HISS+SOC predicts that L12 SnPt3 (under biaxial strain of +0.5% in the (111) plane) has a minimum optical phonon frequency ω_min at the Γ point (imaginary modes negative) of 96.64 cm^-1. PBEsol predicts that CoPt3 in Pm-3m (+1.2% shear strain between [110] and [001]) has a minimum optical phonon frequency ω_min at the Γ point (imaginary modes negative) of 118.4 cm^-1. SevenNet-0 (machine-learned potential) predicts that VZr2 in P6/mmm has a minimum optical phonon frequency ω_min at the Γ point (imaginary modes negative) of -83.59 cm^-1. B3LYP gives Y2CaF8 in C2/m a minimum optical phonon frequency ω_min at the Γ point (imaginary modes negative) of 75.37 cm^-1. SevenNet-0 (machine-learned potential) predicts that Ga3Al3N5Sb in Pmm2 has a minimum optical phonon frequency ω_min at the Γ point (imaginary modes negative) of 36.44 cm^-1. LDA predicts that MgZr3As in Pm-3m has a minimum optical phonon frequency ω_min at the Γ point (imaginary modes negative) of -72.57 cm^-1. PBEsol predicts that SrBaSTe in R3m has a minimum optical phonon frequency ω_min at the Γ point (imaginary modes negative) of 80.74 cm^-1, a mean clamped-ion dielectric constant of 5.787 and an isotropically averaged refractive index n(λ → ∞) of 2.406. HSE06 predicts that ordered Cs1.5Rb0.5Te in P-4m2 ((001)-plane biaxial strain: +1.5%, cell clamped out of plane) has a minimum optical phonon frequency ω_min at the Γ point (imaginary modes negative) of 33.67 cm^-1. PET-OMAD-S (machine-learned potential) predicts that Ge3PbC4 in Pm has a minimum optical phonon frequency ω_min at the Γ point (imaginary modes negative) of 26.62 cm^-1. PET-OMat-S (machine-learned potential) predicts that AgPt3 in Cmmm has a minimum optical phonon frequency ω_min at the Γ point (imaginary modes negative) of 74.80 cm^-1. r2SCAN+D3(BJ)-ATM gives barium zincate (BaZnO2) in Cmcm (under biaxial strain of +2% in the (010) plane) a minimum optical phonon frequency ω_min at the Γ point (imaginary modes negative) of 78.07 cm^-1, a mean clamped-ion dielectric constant of 4.124 and an isotropically averaged refractive index n(λ → ∞) of 2.031. rVV10 predicts that CdNbI4 in C2/m (remark: doubtful: the cells may be in different spin or electronic states, so their differences needn't come from the stated change) has a minimum optical phonon frequency ω_min at the Γ point (imaginary modes negative) of 41.99 cm^-1. HSE06+D3(BJ) predicts that La2SeO5 in Aem2 has a minimum optical phonon frequency ω_min at the Γ point (imaginary modes negative) of -42.57 cm^-1. PBEsol gives SnCdCu2Te4 in I-42m (+1.6% strain along the [001] axis, no transverse cell relaxation) a minimum optical phonon frequency ω_min at the Γ point (imaginary modes negative) of 43.90 cm^-1. SevenNet-0 (machine-learned potential) predicts that Sn4Co2Pd in R-3m has a minimum optical phonon frequency ω_min at the Γ point (imaginary modes negative) of 71.72 cm^-1. PBEsol predicts that AuPd2V in P4/mmm has a minimum optical phonon frequency ω_min at the Γ point (imaginary modes negative) of 77.42 cm^-1, a ρ_ph(300 K) in the ab plane of 11.27 uOhm cm, a 300 K lattice-scattering resistivity along c of 20.54 uOhm cm, a total EPC strength λ of 0.486 and an electron mean free path λ (300 K) of 7.889 nm. PBEsol predicts that VSi2 in Cmcm has a minimum optical phonon frequency ω_min at the Γ point (imaginary modes negative) of 153.9 cm^-1. PBEsol gives K2NiF4-type MgRb2F4 (uniaxial [100] strain of +1%) a minimum optical phonon frequency ω_min at the Γ point (imaginary modes negative) of 79.06 cm^-1. r2SCAN gives Zn2HgCdS4 in R3m (uniaxial [11-20] strain of -3%) a minimum optical phonon frequency ω_min at the Γ point (imaginary modes negative) of 23.34 cm^-1. r2SCAN predicts that Heusler SnRh2Mn in Fm-3m has a minimum optical phonon frequency ω_min at the Γ point (imaginary modes negative) of 173.2 cm^-1. vdW-DF2 predicts that InHgCl in F-43m has a minimum optical phonon frequency ω_min at the Γ point (imaginary modes negative) of 50.89 cm^-1. LDA predicts that TlMgP in P4/nmm has a minimum optical phonon frequency ω_min at the Γ point (imaginary modes negative) of 52.97 cm^-1. PBEsol predicts that GaAl2B2P5 in Cm (+4.5% strain along the [010] axis, no transverse cell relaxation) has a minimum optical phonon frequency ω_min at the Γ point (imaginary modes negative) of 103.8 cm^-1. r2SCAN gives ZnK2Te2 in Ibam a minimum optical phonon frequency ω_min at the Γ point (imaginary modes negative) of 49.25 cm^-1. PBEsol predicts that BaCaTe2 in R3m has a minimum optical phonon frequency ω_min at the Γ point (imaginary modes negative) of 77.17 cm^-1, a mean clamped-ion dielectric constant of 6.576, an isotropically averaged refractive index n(λ → ∞) of 2.564 and an optical birefringence (extraordinary minus ordinary) of 0.159. PBEsol predicts that CuCsSe in Cmcm (uniaxial [100] strain of +2.4%) has a minimum optical phonon frequency ω_min at the Γ point (imaginary modes negative) of 20.88 cm^-1, a mean clamped-ion dielectric constant of 4.566 and an isotropically averaged refractive index n(λ → ∞) of 2.137. PBEsol predicts that TaLuSe4 in P2/c has a minimum optical phonon frequency ω_min at the Γ point (imaginary modes negative) of 38.60 cm^-1. SevenNet-l3i5 (machine-learned potential) predicts that Al2Cu3Co2 in R3m has a minimum optical phonon frequency ω_min at the Γ point (imaginary modes negative) of 59.64 cm^-1. PBEsol gives zinc nitride (Zn3N2) in Fmmm (remark: doubtful: it relaxed to a cell whose proportions differ from the given one's by over 8%) a minimum optical phonon frequency ω_min at the Γ point (imaginary modes negative) of 97.23 cm^-1. MACE-MPA-0 (machine-learned potential) gives PtPb2SeS2 in C2/c a minimum optical phonon frequency ω_min at the Γ point (imaginary modes negative) of -120.3 cm^-1. r2SCAN predicts that TiAs in P-6m2 has a minimum optical phonon frequency ω_min at the Γ point (imaginary modes negative) of 252.0 cm^-1. PBEsol predicts that Mg4LaIn3 in P4/mmm has a minimum optical phonon frequency ω_min at the Γ point (imaginary modes negative) of 50.39 cm^-1.